{"formula": "calcite-type AlBO3", "sg": "R-3c", "xc": "r2SCAN meta-GGA", "Frohlich coupling (hole)": 3.2, "Frohlich coupling (electron)": 2.4}
{"formula": "magnesium boronitride", "sg": "P4/mmm, No. 123", "xc": "r2SCAN meta-GGA", "remark": "By 300 K the gap moves by over half of itself, which is too much for a theory of second order", "Frohlich coupling (hole)": 3.1, "Frohlich coupling (electron)": 1.1}
{"formula": "CuGa3As2Te2", "sg": "P-4m2", "xc": "r2SCAN meta-GGA", "Frohlich coupling (hole)": 0.13, "Frohlich coupling (electron)": 0.050}
{"formula": "CsSm2CuSe4", "sg": "Cmcm", "xc": "r2SCAN meta-GGA", "Frohlich coupling (hole)": 1.7, "Frohlich coupling (electron)": 1.7}
{"formula": "MgHg2CdS4", "sg": "I-42m", "xc": "r2SCAN meta-GGA", "Frohlich coupling (hole)": 1.8, "Frohlich coupling (electron)": 0.83}
{"formula": "corundum-type Mg4Nb2O9", "xc": "r2SCAN meta-GGA", "Frohlich coupling (hole)": 4.0, "Frohlich coupling (electron)": 3.1}